First-principles data

Task: estimate the DFT-PBEsol result for Zr4CN3 [C2/m].
Answer: cell volume V (16 atoms) 192.8 Å³

Task: estimate the r2SCAN+rVV10 result for TlCuSnTe3 [P2_1/m].
Answer: unit cell volume (Z = 2) 363.6 Å³

Q: What does DFT-PBE give for Cu2InSb [Pmma]?
A: The unit-cell volume (8 atoms) is 155.6 Å³.

Q: What does DFT-PBEsol give for AgCaP [P-62m]?
A: The volume of the unit cell is 172.3 Å³ and the number of atoms in the cell is 9.

Task: estimate the rev-vdW-DF2 result for TaW7 [Cmmm].
Answer: volume of the conventional unit cell (16 atoms) 257.6 Å³

Task: estimate the PET-MAD-S 1.6 (machine-learned potential) result for rock-salt CaS.
Answer: volume of the conventional unit cell 185.8 Å³ and number of formula units Z 4

Task: estimate the BEEF-vdW result for CsK4CuBi2 [R-3m].
Answer: cell volume (hexagonal axes, Z = 3) 1017 Å³

Task: estimate the PET-MAD-S 1.6 (machine-learned potential) result for LaY [P-6m2].
Answer: volume of the conventional unit cell 70.73 Å³ and number of atoms in the cell 2

Task: estimate the DFT-PBEsol result for Sc3VCo4 [P4/mmm].
Answer: unit cell volume 110.4 Å³ and number of atoms in the cell 8

Q: What does r2SCAN+U give for SrFe2SiO5 [P4/nmm]?
A: The cell volume (Z = 2) is 284.2 Å³.

Q: What does PET-OMAD-S (machine-learned potential) give for In2AlN2P [P3m1]?
A: The cell volume V is 200.4 Å³ and the number of formula units Z is 2.

Task: estimate the PET-OMat-S (machine-learned potential) result for GaAl3N2As2 [P3m1].
Answer: unit cell volume 133.6 Å³ and number of formula units Z 1

Task: estimate the HSE06+D3 result for GaSe [P-3m1].
Answer: conventional cell volume (Z = 2) 94.52 Å³ and volume per atom 23.63 Å³

Q: What does r2SCAN+SOC give for MgHg2Zn2S5 [Imm2]?
A: The unit cell volume is 450.4 Å³ and the number of formula units Z is 2.

Task: estimate the DFT (r2SCAN) result for ZrRhZn [Cmcm].
Answer: unit cell volume 201.7 Å³, number of formula units Z 4 and volume per atom 16.81 Å³

Q: What does PET-MAD-S 1.6 (machine-learned potential) give for VWCN [P3m1]?
A: The unit-cell volume is 77.36 Å³ and the number of atoms in the cell is 8.

Q: What does GFN1-xTB (tight binding) give for GeC4 [R3m]?
A: The unit cell volume (hexagonal axes, Z = 6) is 239.3 Å³ and the volume per atom is 7.978 Å³.

Q: What does SG4 give for AuSi2 [Pbca]?
A: The conventional cell volume is 406.2 Å³ and the number of formula units Z is 8.

Task: estimate the TPSS result for Ba2OsAlSe6 [Fm-3m].
Answer: unit-cell volume (40 atoms) 1013 Å³

Q: What does DFT (r2SCAN) give for La3CuSiS7 [P6_3]?
A: The cell volume is 542.6 Å³ and the number of atoms in the cell is 24.

Task: estimate the DFT (r2SCAN) result for ordered In0.75Ga0.25Se [Cmmm].
Answer: unit cell volume (16 atoms) 391.5 Å³

Task: estimate the SevenNet-l3i5 (machine-learned potential) result for SrPt2Au3 [P6/mmm].
Answer: volume of the conventional unit cell 125.7 Å³ and number of atoms in the cell 6

Task: estimate the PET-OMat-S (machine-learned potential) result for BaPdIn [P2_13].
Answer: cell volume V (Z = 4) 385.9 Å³

Task: estimate the DFT (r2SCAN) result for PbSiC [Imm2].
Answer: unit cell volume (12 atoms) 226.3 Å³ and volume per atom 18.86 Å³

Q: What does DFT (r2SCAN) give for Ir6BeZnGa4 [P4mm]?
A: The unit cell volume is 159.2 Å³ and the number of atoms in the cell is 12.

Q: What does DFT-PBE give for TaSbS5 [Cmcm]?
A: The unit-cell volume is 992.1 Å³ and the number of formula units Z is 4.

Q: What does rev-vdW-DF2 give for CuGeOS [P4/nmm]?
A: The conventional cell volume is 143.3 Å³ and the number of formula units Z is 2.

Task: estimate the DFT-PBEsol result for ZrS2 [P2_1/c].
Answer: conventional cell volume 238.2 Å³ and number of formula units Z 4

Task: estimate the DFT (r2SCAN) result for NaYOsH6 [F-43m].
Answer: volume of the unit cell 347.3 Å³ and number of formula units Z 4

Q: What does MACE-MPA-0 (machine-learned potential) give for YScBi2O8 [P2]?
A: The cell volume V is 167.5 Å³ and the number of atoms in the cell is 12.

Task: estimate the DFT (r2SCAN) result for NiRu3 [C2/m].
Answer: unit cell volume 103.1 Å³ and number of atoms in the cell 8

Q: What does MACE-MPA-0 (machine-learned potential) give for SnZn4O5 [R3m]?
A: The volume of the unit cell (hexagonal axes, 30 atoms) is 404.8 Å³.